Simulation summary

AlBa$_3$O [Pm-3m] by r2SCAN meta-GGA => magnetic moment 0.77 μB per formula unit
Co$_5$MoNb$_6$ [Immm] by r2SCAN meta-GGA (remark: another spin order may be lower) => net magnetic moment 8.86 μB/formula unit
W$_3$VO$_8$ [Immm] by HSE06 hybrid DFT (remark: another spin order may be lower) => net moment m per formula unit 0.97 μ_B
PdNi2Ga [P4/mmm] by HSE06 hybrid DFT (remark: doubtful: it relaxed to a cell whose proportions differ from the given one's by over 8%) => total magnetic moment per formula unit 1.37 μB
Gd$_4$Te$_7$ [P2] by r²SCAN+rVV10 => magnetic moment per formula unit 0.00 μB
SrNi2Si [Pmmn] by r²SCAN+rVV10 => total magnetic moment 0.00 μB/formula unit
Nb$_2$MnMg$_2$O$_8$ [C2/c] by r2SCAN meta-GGA => magnetic moment 0.00 μB per formula unit
AlCoMn$_2$Sc$_2$ [C2/m] by r2SCAN meta-GGA (remark: another spin order may be lower) => magnetic moment per formula unit 3.86 μB
NiAs-type scandium monotelluride [P6$_3$/mmc] by r²SCAN+rVV10 => magnetic moment 0.00 μB/formula unit
RuPtP$_8$F$_{24}$ [P-42m] by HSE06+D3 => net magnetic moment 0.00 μB per formula unit
NiTaAs$_2$ [Pnma] by r2SCAN meta-GGA => magnetic moment 0.00 μB per formula unit
Mg2FeVO6 [P4/mmm] by DFT (PBEsol) (remark: another spin order may be lower) => total spin moment 2.35 μB per formula unit
Y$_2$RbSbO$_5$ [Fmmm] by r2SCAN meta-GGA => magnetic moment 0.00 μB/formula unit
KLaTeSe [R3m] by r²SCAN+rVV10 => total magnetic moment per formula unit 0.00 μB
Sr5Sn3F [I4/mcm] by r2SCAN meta-GGA => net magnetic moment 0.88 μB per formula unit
BiNdBa$_2$O$_6$ [P2$_1$/c] by r2SCAN meta-GGA (remark: 4f moments left out) => magnetic moment per formula unit 0.00 μB